First-principles data

α-Ge₃N₄, +1.2% equibiaxial strain in (11-20) / LDA (remark: doubtful: the cell isn't fully relaxed) / E_strained − E_unstrained 3.879 meV/atom / average in-plane stress (tensile positive) 4.252 GPa
Ho5Pt2Te2 in Cmcm, temperature: 300 / Boltzmann equation in r2SCAN / mean relative phonon linewidth at 300 K (r2SCAN) 1.9 % / off-diagonal share of the lattice thermal conductivity at 300 K from r2SCAN Boltzmann transport 12.00 %